* antifluorite Mg2C: r2SCAN shifted to the HSE06 gap direct optical absorption coefficient α at λ = 589 nm 0.00 per μm, photovoltaic efficiency limit of a 0.5 μm film from direct optical transitions 8.1 %